[r²SCAN+rVV10 shifted to the HSE06 gap] LaSb3Se6 [P21/m]: n_∞ = 3.41, high-frequency dielectric constant = 11.6, refractive index at a wavelength of 589 nm = 4.19, Δn(λ → ∞) = 0.240, 589 nm birefringence = 0.554, photon energy hν at the 1 per micron onset of direct absorption = 1.53 eV
[r²SCAN shifted to the HSE06 gap] lithium copper mercury fluoride Li2CuHgF6 [P21/c, #14]: n_∞ = 1.57, high-frequency dielectric constant = 2.47, refractive index at a wavelength of 589 nm = 1.59, Δn(λ → ∞) = 0.034, 589 nm birefringence = 0.036, V-number = 46
[r²SCAN shifted to the HSE06 gap] barium terbium tantalum oxide Ba2TbTaO6 [Fm-3m, #225] (remark: 4f levels left out): n_∞ = 2.01, high-frequency dielectric constant = 4.05, refractive index at a wavelength of 589 nm = 2.05, V-number = 36, photon energy hν at the 1 per micron onset of direct absorption = 5.15 eV, calculated onset–gap separation (E_onset − E_gap) = 0.20 eV
[r²SCAN shifted to the HSE06 gap] Cs2Pb3F8 [C2/m]: n_∞ = 1.59, high-frequency dielectric constant = 2.54, refractive index at a wavelength of 589 nm = 1.62, Δn(λ → ∞) = 0.030, 589 nm birefringence = 0.032, V-number = 36
[r²SCAN+rVV10 shifted to the HSE06 gap] NaInThCl6 [P-31c]: n_∞ = 1.77, high-frequency dielectric constant = 3.13, refractive index at a wavelength of 589 nm = 1.81, Δn(λ → ∞) = 0.007, 589 nm birefringence = 0.005, V-number = 26
[r²SCAN shifted to the HSE06 gap] Ag4HgGe2S7 [Cc, #9]: n_∞ = 2.59, high-frequency dielectric constant = 6.70, refractive index at a wavelength of 589 nm = 2.88, Δn(λ → ∞) = 0.097, 589 nm birefringence = 0.140, photon energy hν at the 1 per micron onset of direct absorption = 1.72 eV
[r²SCAN+rVV10 shifted to the HSE06 gap] HgCd2Cl6 [C2/m]: n_∞ = 1.91, high-frequency dielectric constant = 3.65, refractive index at a wavelength of 589 nm = 1.95, Δn(λ → ∞) = 0.047, 589 nm birefringence = 0.049, V-number = 29
[r²SCAN+rVV10 shifted to the HSE06 gap] C11H13N3O8 [P-1, #2]: n_∞ = 1.65, high-frequency dielectric constant = 2.74, refractive index at a wavelength of 589 nm = 1.68, Δn(λ → ∞) = 0.272, 589 nm birefringence = 0.292, V-number = 36
[r²SCAN+rVV10 shifted to the HSE06 gap] lead indium fluoride PbIn2F4 [I4/mmm, #139]: n_∞ = 2.41, high-frequency dielectric constant = 5.79, refractive index at a wavelength of 589 nm = 2.83, Δn(λ → ∞) = 0.404, 589 nm birefringence = 0.796, photon energy hν at the 1 per micron onset of direct absorption = 2.59 eV
[r²SCAN+U shifted to the HSE06 gap] Na2Ni(PO4)F [P21/c, #14]: n_∞ = 1.58, high-frequency dielectric constant = 2.51, refractive index at a wavelength of 589 nm = 1.60, Δn(λ → ∞) = 0.011, 589 nm birefringence = 0.012, V-number = 63
[r²SCAN shifted to the HSE06 gap] BaB4O6F2 [Cc, #9]: n_∞ = 1.46, high-frequency dielectric constant = 2.12, refractive index at a wavelength of 589 nm = 1.46, Δn(λ → ∞) = 0.069, 589 nm birefringence = 0.072, V-number = 85
[r²SCAN shifted to the HSE06 gap] Fr2SiB4O9 [C2, #5]: n_∞ = 1.61, high-frequency dielectric constant = 2.58, refractive index at a wavelength of 589 nm = 1.62, Δn(λ → ∞) = 0.022, 589 nm birefringence = 0.023, V-number = 76
[r²SCAN+rVV10 shifted to the HSE06 gap] Tl2PdI2Br4 [C2/m, #12]: n_∞ = 3.17, high-frequency dielectric constant = 10.1, refractive index at a wavelength of 589 nm = 2.21, Δn(λ → ∞) = 0.346, 589 nm birefringence = 0.163, photon energy hν at the 1 per micron onset of direct absorption = 1.26 eV
[r²SCAN shifted to the HSE06 gap] Na4GeO3 [Cc, #9]: n_∞ = 1.83, high-frequency dielectric constant = 3.33, refractive index at a wavelength of 589 nm = 1.94, Δn(λ → ∞) = 0.027, 589 nm birefringence = 0.042, V-number = 8.4
[r²SCAN+rVV10 shifted to the HSE06 gap] Fr2TlTaO4 [Imm2]: n_∞ = 1.89, high-frequency dielectric constant = 3.57, refractive index at a wavelength of 589 nm = 1.93, Δn(λ → ∞) = 0.016, 589 nm birefringence = 0.021, V-number = 30
[r²SCAN shifted to the HSE06 gap] strontium tin oxide Sr4Sn4O11 [Pm, #6]: n_∞ = 2.26, high-frequency dielectric constant = 5.09, refractive index at a wavelength of 589 nm = 2.43, Δn(λ → ∞) = 0.378, 589 nm birefringence = 0.539, photon energy hν at the 1 per micron onset of direct absorption = 1.43 eV
[r²SCAN shifted to the HSE06 gap] potassium silver sulfide KAg5S3 [P-62c, #190]: n_∞ = 2.56, high-frequency dielectric constant = 6.54, refractive index at a wavelength of 589 nm = 2.96, Δn(λ → ∞) = 0.068, 589 nm birefringence = 0.082, photon energy hν at the 1 per micron onset of direct absorption = 1.91 eV
[r²SCAN shifted to the HSE06 gap with spin–orbit coupling] K3H2I [P-3m1, #164]: n_∞ = 1.67, high-frequency dielectric constant = 2.79, refractive index at a wavelength of 589 nm = 1.72, Δn(λ → ∞) = 0.024, 589 nm birefringence = 0.027, V-number = 21
[r²SCAN+rVV10 shifted to the HSE06 gap] C10H18N2O6Zn2 [P21/c, #14]: n_∞ = 1.65, high-frequency dielectric constant = 2.73, refractive index at a wavelength of 589 nm = 1.67, Δn(λ → ∞) = 0.094, 589 nm birefringence = 0.098, V-number = 62
[r²SCAN+rVV10 shifted to the HSE06 gap] Zn3PBr2Cl [Pm, #6]: n_∞ = 2.11, high-frequency dielectric constant = 4.44, refractive index at a wavelength of 589 nm = 2.19, Δn(λ → ∞) = 0.040, 589 nm birefringence = 0.052, V-number = 16
[r²SCAN+rVV10 shifted to the HSE06 gap] CsKPo [P4/nmm, #129]: n_∞ = 2.08, high-frequency dielectric constant = 4.31, refractive index at a wavelength of 589 nm = 2.29, Δn(λ → ∞) = 0.045, 589 nm birefringence = 0.051, photon energy hν at the 1 per micron onset of direct absorption = 2.36 eV
[r²SCAN+U shifted to the HSE06 gap] CaNi2O3(O2) [Pmmn, #59]: n_∞ = 2.37, high-frequency dielectric constant = 5.63, refractive index at a wavelength of 589 nm = 2.58, Δn(λ → ∞) = 0.799, 589 nm birefringence = 1.113, photon energy hν at the 1 per micron onset of direct absorption = 1.90 eV
[r²SCAN shifted to the HSE06 gap] La2O2Se [P-3m1, #164]: n_∞ = 2.23, high-frequency dielectric constant = 4.95, refractive index at a wavelength of 589 nm = 2.30, Δn(λ → ∞) = 0.049, 589 nm birefringence = 0.054, V-number = 22
[r²SCAN shifted to the HSE06 gap] PmOCl [P4/nmm]: n_∞ = 1.99, high-frequency dielectric constant = 3.95, refractive index at a wavelength of 589 nm = 2.02, Δn(λ → ∞) = 0.040, 589 nm birefringence = 0.042, V-number = 43